Computed values

Compound, Space group, Functional, Calculated widest gap in the density of states around EF [eV], Calculated HOMO-LUMO gap [eV]
rhombohedral CaMoO6Sc2, R3, DFT-PBEsol, 2.698, 0.000